Calculated properties

Compound	Symmetry	Case	observed	Theory	Remark	Result
CRe$_{2}$SiTh	Pnma, No. 62	ISPIN = 1	-	r2SCAN	-	ρ$_{calc}$ 13.14 g/cm3; energy of cohesion 7.20 eV/atom; total density of states (TDOS) at E$_{F}$ 0.384 per eV per atom
C$_{6}$GeSi$_{5}$Sn$_{2}$	R3m, No. 160	-	-	GFN1-xTB (tight binding)	-	cell volume per atom 13.0 A^3/atom
Na8SF6	R-3	-	-	PET-MAD-S 1.6 (machine-learned potential)	-	lowest optical phonon frequency at Γ (imaginary shown as negative) 61.15 cm-1
Rb4CdCl6	R-3c	-	-	r²SCAN+rVV10	-	bulk modulus 20 GPa
NiCr2O4	Fd-3m	-	saturation moment per atom 0.0457 μB (spinel)	rev-vdW-DF2	-	magnetic moment 0.14 μB/atom
TlGaTe2	I4/mcm	(110) surface, ending in half a plane of Tl over Te, from the bulk band edges	-	HSE06	-	surface ionization potential 4.38 eV
silver chromium thiophosphate	P2/c, No. 13	-	-	r²SCAN+rVV10	-	E$_{hull}$ 0.0 meV per atom; energy of cohesion 3.75 eV/atom; ρ$_{calc}$ 3.39 g/cm3
Y8PdGa2	C2/m	-	-	r2SCAN	-	electronic DOS at the Fermi energy 0.75 per eV per atom
ILaTe	Pnma, No. 62	-	-	r2SCAN	-	ΔH$_{f}$ -1.82 eV/atom
a-SiYO$_{x}$N$_{y}$ (Si:Y = 91:9, O:N = 83:17)	-	-	-	r²SCAN+rVV10	a learned potential made the glass	electronic dielectric constant 2.60; static dielectric constant (electronic + ionic) 5.62
Ag2HfS2Se	C2/m	-	-	PET-OMAD-S (machine-learned potential)	-	cell volume per atom 22.0 A^3/atom
a-As$_{16}$P$_{5}$Se$_{79}$	-	-	-	r²SCAN+rVV10	a learned potential made the glass	density d 4.22 g/cm3
V$_{2}$RuGe (vanadium ruthenium germanide)	P2$_{1}$/m, No. 11	-	-	r2SCAN	-	electronic DOS at the Fermi energy 0.67 per eV per atom
Cl$_{6}$CsNa$_{2}$Sb	R3, No. 146	-	-	r²SCAN+rVV10	-	electron band mass 2.70 m₀
Sc$_{3}$Fe$_{7}$B$_{2}$ (scandium iron boride)	R$\bar{3}$m, No. 166	-	-	r2SCAN	-	free-carrier plasma frequency 2.68 eV; root mean square (RMS) electron velocity on the Fermi surface 3.13 ×10⁵ m/s; ρ·λ 23.7 ×10⁻¹⁶ Ω m²; minimum plasma frequency 2.29 eV; maximum Drude plasma frequency 3.33 eV; resistivity × MFP along the best axis 17.0 ×10⁻¹⁶ Ω m²
Cl$_{2}$FGeTl	P2$_{1}$/m, No. 11	-	-	r²SCAN+rVV10	-	electron DOS mass m$_{de}$ 1.1 m₀; N$_{c}$ at 300 K 3.1e+19 cm⁻³; gap to the next-higher conduction band 0.58 eV; effective mass of holes 2.9 m₀; hole DOS effective mass 4.9 m₀; 300 K effective density of valence-band states N$_{V}$ 2.8e+20 cm⁻³
HfCoP	Pnma	(100) surface, ending in P over Co	-	r2SCAN	-	E$_{surf}$ 2.53 J/m2
BiCu$_{3}$S$_{4}$ (bismuth copper sulfide)	Pmn2$_{1}$, No. 31	-	-	r2SCAN	-	C44 12.7 GPa; C55 12.9 GPa; C66 15.0 GPa
RbLaO$_{2}$ (rubidium lanthanum oxide)	P6$_{3}$/mmc, No. 194	-	-	r2SCAN	-	E$_{hull}$ 0.0 meV per atom; energy of cohesion 5.42 eV/atom; ρ$_{calc}$ 5.39 g/cm3
SrAg$_{2}$PdF$_{6}$ (strontium silver palladium fluoride)	P2$_{1}$/c, No. 14	-	-	r2SCAN	-	C11 93.8 GPa; C12 41.4 GPa; C13 51.6 GPa; C22 55.0 GPa; C23 34.0 GPa; C33 74.2 GPa
intermetallic Ba$_{3}$SrZn	P2$_{1}$/m, No. 11	-	-	r2SCAN	-	energy of cohesion 1.94 eV/atom; ρ$_{calc}$ 3.61 g/cm3
intermetallic CrNi$_{3}$Pt	C2/m, No. 12	-	-	r2SCAN	-	average Bader volume of Cr 9.9 Å³; average Bader volume of Ni 11.0 Å³; average Bader volume of Pt 17.6 Å³
TiPd2Au6	C2/m	-	-	r2SCAN	-	3d-projected electron count per Ti site in the occupied bands 2.7; band center ε_3d − E$_{F}$ of occupied Ti states -2.59 eV; 4d-projected electron count per Pd site in the occupied bands 9.4; band center ε_4d − E$_{F}$ of occupied Pd states -2.89 eV; 5d-projected electron count per Au site in the occupied bands 9.7; band center ε_5d − E$_{F}$ of occupied Au states -4.61 eV
BaCuFeLuO$_{5}$	P4mm, No. 99	+1.5% [110] uniaxial strain, lateral dimensions fixed	-	HSE06	not the ground state	magnetic moment 0.56 μB/atom